First-principles data

formula  symmetry  system  functional  remark  result
HfAgZn4  P4/mmm, No. 123  -  SCAN  -  density of states within about 0.2 eV of the Fermi energy 0.329 states/eV per atom
Ir4CoAl5  P4/mmm  +2.4% biaxial strain in the (001) plane  LDA  -  density of states within about 0.2 eV of the Fermi energy 0.297 states/eV per atom; largest on-site spin moment 0.054 μB
Hf4MnCu  P4/mmm, No. 123  -  PBEsol  -  density of states within about 0.2 eV of the Fermi energy 1.282 states/eV per atom; spin polarisation in the vicinity of the Fermi level -19.46 %; largest on-site spin moment 0.350 μB
PtAg2Cu  Cmmm  -  PBEsol  -  density of states within about 0.2 eV of the Fermi energy 0.337 states/eV per atom; mean Fermi velocity ⟨vF⟩ 7.915 10⁵ m/s; isotropic shear modulus μ (Hill approximation) 49.92 GPa; Hill-averaged Young's modulus 136.1 GPa; isotropically averaged Drude plasma energy 6.545 eV; mean ρ0 × λ over crystal directions 10.21 10⁻¹⁶ Ω m²
BaMgAu  P4/nmm, No. 129  -  WC  doubtful: it relaxed to a cell whose proportions differ from the given one's by over 8%  density of states within about 0.2 eV of the Fermi energy 0.759 states/eV per atom
Ga2At3  I41/amd  -0.75% biaxial strain in the (110) plane  HSE06  doubtful  density of states within about 0.2 eV of the Fermi energy 0.107 states/eV per atom
Ta2Nb7  C2/m, No. 12  pressurized to 4 GPa  r2SCAN+rVV10  -  density of states within about 0.2 eV of the Fermi energy 1.332 states/eV per atom
TaN  P-62m  +3% uniaxial strain along [1-100]  TM  doubtful: the average over energy may be far from the value at the Fermi level itself, and can even change the other way  density of states within about 0.2 eV of the Fermi energy 0.101 states/eV per atom
PbSiP2  I-42d, No. 122  -  LDA (VWN)  -  density of states within about 0.2 eV of the Fermi energy 0.027 states/eV per atom
SrCd3Ga2  P6/mmm, No. 191  -  PBEsol  -  density of states within about 0.2 eV of the Fermi energy 0.336 states/eV per atom; isotropic shear modulus μ (Hill approximation) 19.86 GPa; Hill-averaged Young's modulus 52.57 GPa; C11 75.60 GPa; C12 33.45 GPa; C13 37.95 GPa
ReVS2Se2  P-6m2, No. 187  -  rVV10  -  density of states within about 0.2 eV of the Fermi energy 0.899 states/eV per atom; spin polarisation in the vicinity of the Fermi level -14.90 %; isotropic shear modulus μ (Hill approximation) 32.02 GPa; Hill-averaged Young's modulus 79.05 GPa; C11 121.5 GPa; C12 13.72 GPa
TaCo3(0001)  P6_3/mmc, No. 194  6.2 Å thick film  HSE03  -  density of states within about 0.2 eV of the Fermi energy 0.255 states/eV per atom; spin polarisation in the vicinity of the Fermi level -43.29 %; largest on-site spin moment 1.631 μB
YTiPt6  P4/mmm, No. 123  -  r²SCAN  -  density of states within about 0.2 eV of the Fermi energy 0.460 states/eV per atom
Ge3S4Te2  P3m1, No. 156  -  PBEsol+D3(BJ)  -  density of states within about 0.2 eV of the Fermi energy 0.482 states/eV per atom
BaCo2GeP  I4mm, No. 107  -  PBEsol  -  density of states within about 0.2 eV of the Fermi energy 0.527 states/eV per atom; isotropic shear modulus μ (Hill approximation) 53.12 GPa; Hill-averaged Young's modulus 132.3 GPa; C11 165.2 GPa; C12 53.13 GPa; C13 62.00 GPa
copper indium selenide  R-3m, No. 166  +1.5% (0001) biaxial strain  r²SCAN  -  density of states within about 0.2 eV of the Fermi energy 0.452 states/eV per atom; mean Fermi velocity ⟨vF⟩ 4.203 10⁵ m/s; E_strained − E_unstrained 3.714 meV atom⁻¹; average in-plane stress (σxx + σyy)/2 (tensile > 0) 1.915 GPa
Fe2Co  P-3m1, No. 164  +1.2% (0001) biaxial strain  WC  -  density of states within about 0.2 eV of the Fermi energy 0.694 states/eV per atom; mean Fermi velocity ⟨vF⟩ 3.977 10⁵ m/s; spin polarisation in the vicinity of the Fermi level -38.83 %; largest on-site spin moment 2.540 μB
NbPtS2Se2  Pm, No. 6  -  TPSS  -  density of states within about 0.2 eV of the Fermi energy 0.511 states/eV per atom
HfWSe4  P2/m, No. 10  -  r2SCAN+rVV10  -  density of states within about 0.2 eV of the Fermi energy 0.512 states/eV per atom; isotropic shear modulus μ (Hill approximation) 29.30 GPa; Hill-averaged Young's modulus 70.77 GPa; Hill-averaged Poisson ratio 0.208
zirconium monogermanide  Cmcm, No. 63  +1.5% (001) biaxial strain  HSE06  -  density of states within about 0.2 eV of the Fermi energy 0.281 states/eV per atom; mean Fermi velocity ⟨vF⟩ 4.913 10⁵ m/s; E_strained − E_unstrained 6.458 meV atom⁻¹; average in-plane stress (σxx + σyy)/2 (tensile > 0) 3.500 GPa
LaCo2Zn5  -  film with its surfaces parallel to the (010) planes, about 7 Å thick, orientation given in the ordered crystal's axes, with cadmium in place of the outermost zinc  PBEsol  -  density of states within about 0.2 eV of the Fermi energy 0.631 states/eV per atom
IrMgIn3  Pm-3m, No. 221  -  OFR2  -  density of states within about 0.2 eV of the Fermi energy 0.427 states/eV per atom
YAg2In4  P4/mmm, No. 123  lattice fixed to that of ScAg2In4  PBEsol  -  density of states within about 0.2 eV of the Fermi energy 0.367 states/eV per atom
BaPt2Zn4  -  (100) film, about 8 Å thick (on the ordered crystal's own axes), with Ga for the outermost Zn  LDA  -  density of states within about 0.2 eV of the Fermi energy 0.363 states/eV per atom
La2FeGe4  Amm2  -  r²SCAN  -  density of states within about 0.2 eV of the Fermi energy 0.410 states/eV per atom; spin polarisation in the vicinity of the Fermi level -22.17 %; largest on-site spin moment 2.379 μB
Mg2LaAs2(11-20)  P-3m1, No. 164  10.9 Å thick film  r2SCAN+SOC  -  density of states within about 0.2 eV of the Fermi energy 0.394 states/eV per atom
Sc2HfNiCu2Al3(010)  Amm2, No. 38  6.0 Å thick film  HISS  -  density of states within about 0.2 eV of the Fermi energy 0.690 states/eV per atom
ZrRh2Li  P4/mmm, No. 123  shear strain of +1.2% between the [110] and [001] directions  HSE12  -  density of states within about 0.2 eV of the Fermi energy 0.325 states/eV per atom; mean Fermi velocity ⟨vF⟩ 7.054 10⁵ m/s; E_strained − E_unstrained 0.412 meV atom⁻¹; σ_shear 0.767 GPa
Ta5Mn4Fe  P4/mmm, No. 123  -  HISS  doubtful  density of states within about 0.2 eV of the Fermi energy 0.216 states/eV per atom
Y5RhPd4(101)  P4/mmm, No. 123  10.1 Å thick film  PBEsol  -  density of states within about 0.2 eV of the Fermi energy 0.568 states/eV per atom
chromium(III) nitride  P6_3/mmc, No. 194  -3% strain along the [1-100] axis, no transverse cell relaxation  LDA  -  density of states within about 0.2 eV of the Fermi energy 0.662 states/eV per atom
WAs2  C2/m  +2.4% biaxial strain in the (100) plane  vdW-DF  -  density of states within about 0.2 eV of the Fermi energy 0.383 states/eV per atom